Calculated properties

PET-OMat-S (machine-learned potential) gives tetragonal MgScSn6 (No. 123) an incompressibility of 56 GPa.
r²SCAN gives tetragonal NaBeN (No. 129) an incompressibility of 53 GPa.